Formula	Space group	Theory	Result
Cd₄Zn₂S₅Te	#8	r2SCANh	calculated width of the largest electronic gap close to E_F 1.320 eV; calculated energy separation between the highest filled and lowest empty states 1.320 eV
Cs₄Zr₆BBr₁₇	#113	r2SCAN+rVV10	mean net atomic charge of Cs from Bader analysis 0.86 e; mean net atomic charge of Zr from Bader analysis 1.79 e; mean net atomic charge of B from Bader analysis -2.38 e; mean net atomic charge of Br from Bader analysis -0.69 e